DFT results

Q: What does DFT (r2SCAN) give for CaMgAu (Pnma)?
A: The heat capacity at 50 K and constant volume is 28.5 J/(mol K), the heat capacity at 100 K and constant volume is 52.8 J/(mol K), the heat capacity at 200 K and constant volume is 67.8 J/(mol K), the heat capacity at 298 K and constant volume is 71.4 J/(mol K), the heat capacity at 600 K and constant volume is 74.1 J/(mol K) and the heat capacity at 1000 K and constant volume is 74.4 J/(mol K).

Task: estimate the DFT (r2SCAN) result for TlIn3S5 (C2/m).
Answer: heat capacity at 50 K and constant volume 78.3 J/(mol K), heat capacity at 100 K and constant volume 140.4 J/(mol K), heat capacity at 200 K and constant volume 193.5 J/(mol K), heat capacity at 298 K and constant volume 209.7 J/(mol K), heat capacity at 600 K and constant volume 220.5 J/(mol K) and heat capacity at 1000 K and constant volume 223.2 J/(mol K)

Q: What does DFT (r2SCAN) give for Nb<sub>2</sub>O<sub>5</sub> (P2<sub>1</sub>2<sub>1</sub>2<sub>1</sub>)?
A: The heat capacity at 50 K and constant volume is 20.3 J/(mol K), the heat capacity at 100 K and constant volume is 53.9 J/(mol K), the heat capacity at 200 K and constant volume is 102.2 J/(mol K), the heat capacity at 298 K and constant volume is 129.5 J/(mol K), the heat capacity at 600 K and constant volume is 159.6 J/(mol K) and the heat capacity at 1000 K and constant volume is 168.7 J/(mol K).
In the lab, Nb2O5 (phase not stated) shows a heat capacity of 132.1 J/(mol K) (298 K).

Task: estimate the DFT (r2SCAN) result for TiW (Cmmm).
Answer: heat capacity at 50 K and constant volume 12.4 J/(mol K), heat capacity at 100 K and constant volume 31.0 J/(mol K), heat capacity at 200 K and constant volume 43.6 J/(mol K), heat capacity at 298 K and constant volume 46.8 J/(mol K), heat capacity at 600 K and constant volume 49.2 J/(mol K) and heat capacity at 1000 K and constant volume 49.6 J/(mol K)

Q: What does DFT (r2SCAN) give for IrF3 (R-3c)?
A: The heat capacity at 50 K and constant volume is 14.4 J/(mol K), the heat capacity at 100 K and constant volume is 35.6 J/(mol K), the heat capacity at 200 K and constant volume is 64.4 J/(mol K), the heat capacity at 298 K and constant volume is 79.2 J/(mol K), the heat capacity at 600 K and constant volume is 93.6 J/(mol K) and the heat capacity at 1000 K and constant volume is 97.6 J/(mol K).

Task: estimate the r2SCAN+rVV10 result for CsAgCl2 (Cmcm).
Answer: heat capacity at 50 K and constant volume 56.0 J/(mol K), heat capacity at 100 K and constant volume 81.2 J/(mol K), heat capacity at 200 K and constant volume 94.4 J/(mol K), heat capacity at 298 K and constant volume 97.2 J/(mol K), heat capacity at 600 K and constant volume 99.2 J/(mol K) and heat capacity at 1000 K and constant volume 99.6 J/(mol K)

Task: estimate the DFT (r2SCAN) result for cubic ZnSe.
Answer: heat capacity at 50 K and constant volume 16.4 J/(mol K), heat capacity at 100 K and constant volume 33.2 J/(mol K), heat capacity at 200 K and constant volume 44.4 J/(mol K), heat capacity at 298 K and constant volume 47.4 J/(mol K), heat capacity at 600 K and constant volume 49.2 J/(mol K) and heat capacity at 1000 K and constant volume 49.6 J/(mol K)
Experimentally, ZnSe (F-43m) has a heat capacity of 49 J/(mol K) (sphalerite).

Q: What does DFT (r2SCAN) give for CsK<sub>2</sub>Yb(PO<sub>4</sub>)<sub>2</sub> (P-3m1)?
A: The heat capacity at 50 K and constant volume is 77 J/(mol K), the heat capacity at 100 K and constant volume is 150 J/(mol K), the heat capacity at 200 K and constant volume is 217 J/(mol K), the heat capacity at 298 K and constant volume is 256 J/(mol K), the heat capacity at 600 K and constant volume is 312 J/(mol K) and the heat capacity at 1000 K and constant volume is 335 J/(mol K).

Q: What does DFT (r2SCAN) give for HfP2S6 (P42/m)?
A: The heat capacity at 50 K and constant volume is 49.5 J/(mol K), the heat capacity at 100 K and constant volume is 104.4 J/(mol K), the heat capacity at 200 K and constant volume is 162.0 J/(mol K), the heat capacity at 298 K and constant volume is 189.0 J/(mol K), the heat capacity at 600 K and constant volume is 214.2 J/(mol K) and the heat capacity at 1000 K and constant volume is 220.5 J/(mol K).

Task: estimate the r2SCAN+rVV10 result for C<sub>8</sub>H<sub>10</sub>Mn<sub>3</sub>N<sub>8</sub>O<sub>10</sub> (P2<sub>1</sub>/c).
Answer: heat capacity at 50 K and constant volume 86 J/(mol K), heat capacity at 100 K and constant volume 214 J/(mol K), heat capacity at 200 K and constant volume 374 J/(mol K), heat capacity at 298 K and constant volume 484 J/(mol K), heat capacity at 600 K and constant volume 690 J/(mol K) and heat capacity at 1000 K and constant volume 811 J/(mol K)

Task: estimate the DFT (r2SCAN) result for CuCrSnS<sub>4</sub> (Imma).
Answer: heat capacity at 50 K and constant volume 32.2 J/(mol K), heat capacity at 100 K and constant volume 83.3 J/(mol K), heat capacity at 200 K and constant volume 138.6 J/(mol K), heat capacity at 298 K and constant volume 156.1 J/(mol K), heat capacity at 600 K and constant volume 170.1 J/(mol K) and heat capacity at 1000 K and constant volume 172.9 J/(mol K)

Q: What does r2SCAN+rVV10 give for GeTeSe (Immm)?
A: The heat capacity at 50 K and constant volume is 33.3 J/(mol K), the heat capacity at 100 K and constant volume is 54.3 J/(mol K), the heat capacity at 200 K and constant volume is 68.1 J/(mol K), the heat capacity at 298 K and constant volume is 71.4 J/(mol K), the heat capacity at 600 K and constant volume is 74.1 J/(mol K) and the heat capacity at 1000 K and constant volume is 74.4 J/(mol K).

Q: What does r2SCAN+U+rVV10 give for MnPO<sub>3</sub>F·2H<sub>2</sub>O (P-1)?
A: The heat capacity at 50 K and constant volume is 30 J/(mol K), the heat capacity at 100 K and constant volume is 76 J/(mol K), the heat capacity at 200 K and constant volume is 137 J/(mol K), the heat capacity at 298 K and constant volume is 174 J/(mol K), the heat capacity at 600 K and constant volume is 227 J/(mol K) and the heat capacity at 1000 K and constant volume is 254 J/(mol K).

Q: What does DFT (r2SCAN) give for Ag<sub>7</sub>In (Fm-3m)?
A: The heat capacity at 50 K and constant volume is 104.8 J/(mol K), the heat capacity at 100 K and constant volume is 165.6 J/(mol K), the heat capacity at 200 K and constant volume is 190.4 J/(mol K), the heat capacity at 298 K and constant volume is 195.2 J/(mol K), the heat capacity at 600 K and constant volume is 198.4 J/(mol K) and the heat capacity at 1000 K and constant volume is 199.2 J/(mol K).

Q: What does r2SCAN+U give for LaFe<sub>2</sub>SnO<sub>6</sub> (P1)?
A: The heat capacity at 50 K and constant volume is 31 J/(mol K), the heat capacity at 100 K and constant volume is 83 J/(mol K), the heat capacity at 200 K and constant volume is 161 J/(mol K), the heat capacity at 298 K and constant volume is 199 J/(mol K), the heat capacity at 600 K and constant volume is 235 J/(mol K) and the heat capacity at 1000 K and constant volume is 244 J/(mol K).

Q: What does DFT (r2SCAN) give for phenacite-type Zn<sub>2</sub>GeO<sub>4</sub>?
A: The heat capacity at 50 K and constant volume is 25.9 J/(mol K), the heat capacity at 100 K and constant volume is 63.0 J/(mol K), the heat capacity at 200 K and constant volume is 106.4 J/(mol K), the heat capacity at 298 K and constant volume is 130.9 J/(mol K), the heat capacity at 600 K and constant volume is 160.3 J/(mol K) and the heat capacity at 1000 K and constant volume is 168.7 J/(mol K).
As measured, it has a heat capacity of 131.86 J/(mol K) (298.15 K).

Q: What does DFT (r2SCAN) give for CsBeF3 (Pnma)?
A: The heat capacity at 50 K and constant volume is 37.0 J/(mol K), the heat capacity at 100 K and constant volume is 59.0 J/(mol K), the heat capacity at 200 K and constant volume is 83.5 J/(mol K), the heat capacity at 298 K and constant volume is 97.5 J/(mol K), the heat capacity at 600 K and constant volume is 115.0 J/(mol K) and the heat capacity at 1000 K and constant volume is 121.0 J/(mol K).

Task: estimate the r2SCAN+rVV10 result for YAgP<sub>2</sub>Se<sub>6</sub> (P-31c).
Answer: heat capacity at 50 K and constant volume 100 J/(mol K), heat capacity at 100 K and constant volume 162 J/(mol K), heat capacity at 200 K and constant volume 211 J/(mol K), heat capacity at 298 K and constant volume 229 J/(mol K), heat capacity at 600 K and constant volume 244 J/(mol K) and heat capacity at 1000 K and constant volume 247 J/(mol K)

Q: What does r2SCAN+U give for RbMoO(PO<sub>4</sub>)Cl (P4/nmm)?
A: The heat capacity at 50 K and constant volume is 47.7 J/(mol K), the heat capacity at 100 K and constant volume is 91.8 J/(mol K), the heat capacity at 200 K and constant volume is 137.7 J/(mol K), the heat capacity at 298 K and constant volume is 163.8 J/(mol K), the heat capacity at 600 K and constant volume is 200.7 J/(mol K) and the heat capacity at 1000 K and constant volume is 214.2 J/(mol K).

Q: What does r2SCAN+rVV10 give for CsGaS3 (P21/c)?
A: The heat capacity at 50 K and constant volume is 46.5 J/(mol K), the heat capacity at 100 K and constant volume is 75.0 J/(mol K), the heat capacity at 200 K and constant volume is 102.5 J/(mol K), the heat capacity at 298 K and constant volume is 113.0 J/(mol K), the heat capacity at 600 K and constant volume is 121.5 J/(mol K) and the heat capacity at 1000 K and constant volume is 123.5 J/(mol K).

Task: estimate the DFT (r2SCAN) result for MgS2 (Pa-3).
Answer: heat capacity at 50 K and constant volume 9.3 J/(mol K), heat capacity at 100 K and constant volume 32.4 J/(mol K), heat capacity at 200 K and constant volume 56.7 J/(mol K), heat capacity at 298 K and constant volume 65.4 J/(mol K), heat capacity at 600 K and constant volume 72.3 J/(mol K) and heat capacity at 1000 K and constant volume 73.8 J/(mol K)

Task: estimate the r2SCAN+rVV10 result for pyrite-type MnTe<sub>2</sub>.
Answer: heat capacity at 50 K and constant volume 35.7 J/(mol K), heat capacity at 100 K and constant volume 59.7 J/(mol K), heat capacity at 200 K and constant volume 70.5 J/(mol K), heat capacity at 298 K and constant volume 72.9 J/(mol K), heat capacity at 600 K and constant volume 74.4 J/(mol K) and heat capacity at 1000 K and constant volume 74.7 J/(mol K)
Experimentally, it has a heat capacity of 18.618 cal/(mol K) (298 K).

Task: estimate the DFT (r2SCAN) result for PrEr<sub>3</sub>S<sub>6</sub> (P2<sub>1</sub>/m).
Answer: heat capacity at 50 K and constant volume 65 J/(mol K), heat capacity at 100 K and constant volume 144 J/(mol K), heat capacity at 200 K and constant volume 211 J/(mol K), heat capacity at 298 K and constant volume 231 J/(mol K), heat capacity at 600 K and constant volume 245 J/(mol K) and heat capacity at 1000 K and constant volume 248 J/(mol K)

Q: What does DFT (r2SCAN) give for EuZrS<sub>3</sub> (Pnma)?
A: The heat capacity at 50 K and constant volume is 35.5 J/(mol K), the heat capacity at 100 K and constant volume is 74.5 J/(mol K), the heat capacity at 200 K and constant volume is 106.0 J/(mol K), the heat capacity at 298 K and constant volume is 115.5 J/(mol K), the heat capacity at 600 K and constant volume is 122.5 J/(mol K) and the heat capacity at 1000 K and constant volume is 124.0 J/(mol K).